Os(0001) in contact with O-terminated delafossite-structured PdCoO2(0001); r2SCAN+rVV10; reversible work per unit area to separate the interface into two free surfaces 3.60 J m⁻²; effective work of adhesion min(W_sep, 2γ_metal) 3.60 J m⁻²; wetting angle θ 91 deg; vertical distance across the interface 2.02 Å
Ir2P(100) (Fm-3m) deposited on TiSi2(111) (Fddd); r2SCAN+rVV10; work per unit area to separate the interface into two free surfaces 5.03 J m⁻²; shortest interfacial contact distance 2.22 Å; contact potential difference Φ(Ir2P) − Φ(TiSi2) 0.80 eV
Fm-3m BaS(100) on Fd-3m Gd2Ti2O7(100); r2SCAN+rVV10; work per unit area to separate the interface into two free surfaces 0.540 J m⁻²; shortest interfacial contact distance 2.45 Å; interfacial dipole energy -0.509 eV
Cu(111) in contact with scheelite-structured CaMoO4(001); r2SCAN+rVV10 (remark: this method failed a lab check: a work of adhesion's change between two substrates); reversible work per unit area to separate the interface into two free surfaces 0.560 J m⁻²; effective work of adhesion min(W_sep, 2γ_metal) 0.559 J m⁻²; wetting angle θ 134 deg